CsCl-type NdCd(110)/rock-salt NaI(100) by r2SCAN+rVV10 => minimum interfacial distance 3.27 Å, potential step due to the interface dipole 0.93 eV
tetragonal In2SbTe in P4/mmm by HSE06 hybrid DFT => c13 23.89 GPa, c33 112.5 GPa, c44 22.83 GPa, Poisson's ratio from the Hill-averaged bulk and shear moduli 0.286, longitudinal sound speed in the polycrystalline material 3.567 km/s, vt (polycrystal) 1.953 km/s
tetragonal PaOTe in P4/nmm by r2SCAN+rVV10 => R(450 nm) 37 %, R(550 nm) 35 %, R(633 nm) 32 %, R(650 nm) 31 %
A-site-ordered perovskite PrCu3Fe4O12 by r2SCAN+U (remark: 4f levels left out) => energy above hull (E_hull) 0.0 meV per atom, ρ_calc 6.09 g/cm3, total magnetic moment μ_tot excluding 4f electrons 0.00 μB per formula unit
tetragonal BaCrS2 in P4/nmm, -1.5% equibiaxial strain in (001) by TM => net magnetic moment μ 0.99 μ_B/atom
tetragonal AgAu2GeTe4 in I-42m by r2SCAN+rVV10 => ħω_p 3.03 eV, vF,rms 4.48 ×10⁵ m/s, ρ0λ product 27.0 ×10⁻¹⁶ Ω m², minimum plasma energy ħω_p 2.92 eV, plasma frequency along the direction where it is highest 3.09 eV, ρλ product along the best axis 25.5 ×10⁻¹⁶ Ω m²
orthorhombic BiAuO3 in Pnma by r2SCAN+rVV10 => √⟨u²⟩ per Cartesian component for Bi at 0 K 0.032 Å, √⟨u²⟩ per Cartesian component for Au at 0 K 0.030 Å, √⟨u²⟩ per Cartesian component for O at 0 K 0.056 Å
rhombohedral ScAu4Zn2Al in R-3m by r2SCAN meta-GGA => Fermi-level DOS projected onto Sc 3d orbitals (per eV per Sc atom) 0.95, Fermi-level DOS projected onto Au 5d orbitals (per eV per Au atom) 0.069, Fermi-level DOS projected onto Zn 3d orbitals (per eV per Zn atom) 0.007, Fermi-level DOS projected onto Al 3p orbitals (per eV per Al atom) 0.27
TlSe-type TlInS2 by r2SCAN+rVV10 => B/G 2.14, longitudinal elastic wave velocity (vl) 3.02 km/s, shear-wave speed cs 1.62 km/s, average sound velocity 1.81 km/s, Debye temperature θD 183 K, minimum lattice contribution to the thermal conductivity 0.40 W/(m K)
TlBa2CuO5 (Tl-1201) by r2SCAN meta-GGA => ρ_calc 7.49 g/cm3
hexagonal LaAu2Zn3 in P6/mmm by HSE06 hybrid DFT => mean density of states in a window of roughly ±0.2 eV centred on EF 0.475 states/eV per atom
trigonal MgCd2HgTe4 in P3m1 by MACE-MPA-0+D3(BJ) (machine-learned potential) => arithmetic mean of the Voigt and Reuss shear moduli 11.05 GPa, Young's modulus (Voigt–Reuss–Hill average) 30.23 GPa, c11 54.51 GPa, c12 34.65 GPa, c13 25.36 GPa, c33 63.51 GPa
NbNi4Ga in C2/m, +2% biaxial strain in the (010) plane by HSE06 hybrid DFT (remark: doubtful: it relaxed to a cell whose proportions differ from the given one's by over 8%) => theoretical energy gap 0.00 eV
orthorhombic AgInGa in Ima2 by DFT (PBEsol) => ρ_calc 8.212 g/cm3, average nearest-neighbour interatomic distance 2.778 Å, lattice parameter a 5.469 Å, b-axis length 6.649 Å, c lattice constant 6.504 Å, average distance from the Ga site to its 15 nearest neighbors 3.226 Å
monoclinic Sr4Ni3C5 in C2/m by r2SCAN meta-GGA => CIE L* 65, CIE a* -2, yellowness (b*) 4, CIELAB chroma C* 4
hexagonal Y3Zr2Sb3 in P6_3/mcm by r2SCAN+rVV10 => number of electrons in occupied 5p states per Sb atom 3.7, centroid of the occupied Sb 5p PDOS (EF = 0) -3.39 eV
3R-WSe2 in R3m, at 600 K by r2SCAN+rVV10 => median heat-carrier speed in the most thermally conductive direction 2.3 km/s, κ-weighted median phonon lifetime for transport along the most conductive direction 21 ps
MgEr contact on AlN(0001) by r2SCAN meta-GGA => γ_int 1.05 J/m2
half-Heusler MgCuBi, conduction electrons by HSE06+SOC => Seebeck coefficient at 600 K and a carrier concentration of 1e+18 cm⁻³ -5 μV/K, Seebeck coefficient at 600 K and a carrier concentration of 1e+19 cm⁻³ -5 μV/K, Seebeck coefficient at 600 K and a carrier concentration of 1e+20 cm⁻³ -6 μV/K, Seebeck coefficient at 600 K and a carrier concentration of 1e+21 cm⁻³ -9 μV/K
tetragonal HfS in I4_1md, -1% equibiaxial strain in (001) by HISS => mean atomic volume 16.7 Å^3/atom
monoclinic Nd2Re3B6 in C2/c by r2SCAN meta-GGA => bulk modulus B0 225 GPa
Zn2SiTe4 in I-42m by r2SCAN+rVV10 => C11 56.1 GPa, C12 17.8 GPa, C13 31.4 GPa, C33 52.0 GPa, C44 32.2 GPa, C66 21.9 GPa
(1 0 0) triclinic Sr6Zr2SnO10S2 surface in P-1 by r2SCAN meta-GGA => γ_surf 0.38 J/m2
CaF2 in Fm-3m, Na migration by the interstitial mechanism, fluorite-type, charge +1 by r2SCAN meta-GGA => migration barrier for 3D diffusion 2.54 eV